When CoPS (Pbca) is calculated with r²SCAN, the electron effective mass me* along the b direction is 1.1 m₀, the electron effective mass me* along the c direction is 2.0 m₀ and the electron effective mass along the a axis is 3.7 m₀.

When β-BLi₃N₂ is calculated with r²SCAN, the conduction-band effective mass at 4° from the c axis is 0.53 m₀, the electron effective mass me* along the b direction is 0.59 m₀ and the effective electron mass at 4° to the a* axis is 0.96 m₀.

We ran r²SCAN on NaNb₄O₁₇P₂Tl₃ (Ama2) and found that its electron effective mass me* along the b direction is 1.3 m₀, its electron effective mass me* along the c direction is 1.5 m₀ and its electron effective mass along the a axis is 2.1 m₀.

When Cs₃EuF₇ (Cm) is calculated with r²SCAN, the electron effective mass at 11° from [101] is 22 m₀ and the electron effective mass me* along the b direction is 28 m₀.

We ran r²SCAN+rVV10 on LiTl2SrBr5 (Cmc21) and found that its electron effective mass along the a axis is 0.32 m₀, its electron effective mass me* along the c direction is 0.42 m₀ and its electron effective mass me* along the b direction is 0.90 m₀.

We ran r²SCAN on LiRu3O8 (P21/c) and found that its conduction-band effective mass at 2° from the c axis is 4.3 m₀, its electron effective mass me* along the b direction is 10 m₀ and its effective electron mass at 2° to the a* axis is 13 m₀.

We ran r²SCAN+rVV10 on MgCdSe2 (I-42d) and found that its in-plane electron effective mass m*ab is 0.18 m₀ and its electron effective mass me* along the c direction is 0.19 m₀.

We ran r²SCAN on AgLa₂LiO₂Se₂ (P-4m2) and found that its in-plane electron effective mass m*ab is 0.34 m₀ and its electron effective mass me* along the c direction is 0.44 m₀.

When Cd₄Se₆Si (Cc) is calculated with r²SCAN+rVV10, the electron effective mass me* along the b direction is 0.17 m₀ and the electron mass transverse to that direction is 0.16 m₀.

When Au₂CsSbSe₄ (I222) is calculated with r²SCAN+rVV10, the electron effective mass along the a axis is 0.78 m₀, the electron effective mass me* along the c direction is 0.85 m₀ and the electron effective mass me* along the b direction is 0.99 m₀.

We ran r²SCAN+rVV10 on AsBa₄Br₂Rh (P2/m) and found that its electron effective mass at 3° from [101] is 0.35 m₀, its electron effective mass me* along the b direction is 0.47 m₀ and its effective mass of electrons in the [10−1] direction is 12 m₀.

When CsGa₃ (I-4m2) is calculated with r²SCAN, the in-plane electron effective mass m*ab is 0.18 m₀ and the electron effective mass me* along the c direction is 0.37 m₀.

We ran r²SCAN on chalcopyrite AgAlS₂ (I-42d) and found that its in-plane electron effective mass m*ab is 0.25 m₀ and its electron effective mass me* along the c direction is 0.25 m₀.

We ran r²SCAN on Mg₃O₇Sn₂ (Cmc2₁) and found that its electron effective mass along the a axis is 0.33 m₀, its electron effective mass me* along the b direction is 0.33 m₀ and its electron effective mass me* along the c direction is 0.35 m₀.

We ran r²SCAN+rVV10 on CoCs₂RhS₄ (Fddd) and found that its electron effective mass along the a axis is 4.6 m₀, its electron effective mass me* along the c direction is 7.6 m₀ and its electron effective mass me* along the b direction is 7.8 m₀.

When C₇H₇Cl₂NO₂S (P-1) is calculated with r²SCAN+rVV10, the electron effective mass at 21° from [11−1] is 1.1 m₀, the electron effective mass at 25° from [1−11] is 1.8 m₀ and the electron effective mass at 22° from [011] is 11 m₀.

When MnSe₂Zn (P3m1) is calculated with r²SCAN, the in-plane electron effective mass m*ab is 0.18 m₀ and the electron effective mass me* along the c direction is 0.31 m₀.

We ran r²SCAN on Ga₂GeRaS₆ (P1) and found that its electron effective mass at 22° from [111] is 0.87 m₀, its electron effective mass at 6° from [11−1] is 2.0 m₀ and its electron effective mass at 10° from [1−10] is 2.7 m₀.

We ran r²SCAN+rVV10 on HgS (Fddd) and found that its electron effective mass me* along the b direction is 0.13 m₀, its electron effective mass along the a axis is 0.18 m₀ and its electron effective mass me* along the c direction is 0.25 m₀. Measurements on HgS (sphalerite, F-43m) find an electron mass of 0.045 m_e. Measurements on HgS (β, F-43m) find an electron mass of 0.028 m_e.

When C5H13NO7 (P21) is calculated with r²SCAN+rVV10, the conduction-band effective mass at 4° from the c axis is 3.6 m₀, the electron effective mass me* along the b direction is 5.5 m₀ and the effective electron mass at 4° to the a* axis is 12 m₀.

We ran r²SCAN+U on KCr(C₂O₄)₂·2H₂O (C2/m) and found that its electron effective mass me* along the b direction is 5.7 m₀, its effective mass of electrons in the [10−1] direction is 13 m₀ and its electron effective mass at 24° from [101] is 17 m₀.

When wurtzite GeSi (P6₃mc) is calculated with r²SCAN, the in-plane electron effective mass m*ab is 0.23 m₀ and the electron effective mass me* along the c direction is 0.44 m₀.

When Gd₂O₇Ti₂ (C2/m) is calculated with r²SCAN, the me* at 37° from a is 5.8 m₀, the me* at 37° from the ab-plane normal is 10 m₀ and the electron effective mass me* along the b direction is 17 m₀.

When C₁₁H₁₃FO₄ (C2) is calculated with r²SCAN+rVV10, the electron effective mass me* along the b direction is 2.8 m₀ and the electron effective mass along the a axis is 12 m₀.